Q: What does r²SCAN+rVV10 give for Tl<sub>3</sub>Sc<sub>2</sub>CrSe<sub>6</sub> [C2/m, monoclinic]?
A: The nearest neighbours (Cr–Se) is 2.58 Å, the nearest neighbours (Sc–Se) is 2.70 Å and the nearest neighbours (Tl–Se) is 3.23 Å.

Q: What does DFT-r2SCAN give for CaCu<sub>6</sub>Si<sub>2</sub> [P4/mmm, tetragonal]?
A: The nearest neighbours (Cu–Si) is 2.36 Å, the nearest neighbours (Cu–Cu) is 2.49 Å and the nearest neighbours (Ca–Si) is 3.12 Å.

Task: estimate the r²SCAN+rVV10 result for Rb<sub>2</sub>VPoSe<sub>2</sub> [C2/m, monoclinic].
Answer: nearest neighbours (V–Se) 2.27 Å, nearest neighbours (V–Po) 2.59 Å and nearest neighbours (Rb–Se) 3.40 Å

Q: What does DFT-r2SCAN give for Li6AuCd5 [Immm]?
A: The nearest neighbours (Li–Au) is 2.70 Å and the nearest neighbours (Li–Cd) is 2.78 Å.

Q: What does DFT-r2SCAN give for PaScSr2O6 [P21/c, #14]?
A: The nearest neighbours (Sc–O) is 2.12 Å, the nearest neighbours (Pa–O) is 2.17 Å and the nearest neighbours (Sr–O) is 2.51 Å.

Q: What does r²SCAN+rVV10 give for Hg2Sb3Br [C2/c]?
A: The nearest neighbours (Hg–Sb) is 2.70 Å and the nearest neighbours (Hg–Br) is 3.05 Å.

Task: estimate the DFT-r2SCAN result for Co3Rh2Ir4 [C2/m].
Answer: nearest neighbours (Co–Co) 2.51 Å, nearest neighbours (Co–Ir) 2.55 Å, nearest neighbours (Ir–Ir) 2.63 Å and nearest neighbours (Co–Rh) 2.64 Å

Q: What does r²SCAN+U give for Sr<sub>4</sub>Cr<sub>3</sub>O<sub>9</sub> [P1, triclinic]?
A: The nearest neighbours (Cr–O) is 1.89 Å and the nearest neighbours (Sr–O) is 2.40 Å.

Q: What does DFT-r2SCAN give for MnTa<sub>4</sub>Se<sub>8</sub> [P6<sub>3</sub>/mmc, hexagonal]?
A: The nearest neighbours (Ta–Se) is 2.56 Å and the nearest neighbours (Mn–Se) is 2.64 Å.

Task: estimate the DFT-r2SCAN result for SbO(AsO<sub>4</sub>) [P2<sub>1</sub>2<sub>1</sub>2<sub>1</sub>, orthorhombic].
Answer: nearest neighbours (As–O) 1.68 Å and nearest neighbours (Sb–O) 1.92 Å

Q: What does DFT-r2SCAN give for Sr<sub>3</sub>C<sub>3</sub>Te [P-6m2, hexagonal]?
A: The nearest neighbours (C–C) is 1.33 Å, the nearest neighbours (Sr–C) is 2.55 Å and the nearest neighbours (Sr–Te) is 3.30 Å.

Q: What does DFT-r2SCAN give for La<sub>4</sub>AuGa [P2<sub>1</sub>/m, monoclinic]?
A: The nearest neighbours (La–Au) is 3.00 Å, the nearest neighbours (La–Ga) is 3.09 Å and the nearest neighbours (La–La) is 3.18 Å.

Task: estimate the r²SCAN+U result for Mg3Fe4Mo6O24 [P-1].
Answer: nearest neighbours (Mo–O) 1.73 Å, nearest neighbours (Fe–O) 1.97 Å and nearest neighbours (Mg–O) 2.00 Å

Task: estimate the DFT-r2SCAN result for Sr<sub>3</sub>Ru<sub>4</sub>Ga<sub>4</sub> [I-43m, cubic].
Answer: nearest neighbours (Ru–Ga) 2.48 Å and nearest neighbours (Sr–Ga) 3.20 Å

Q: What does DFT-r2SCAN give for V<sub>3</sub>AsO<sub>9</sub> [Cc, monoclinic]?
A: The nearest neighbours (V–O) is 1.58 Å and the nearest neighbours (As–O) is 1.79 Å.

Task: estimate the DFT-r2SCAN result for tau-MnAl [P4/mmm].
Answer: nearest neighbours (Mn–Al) 2.66 Å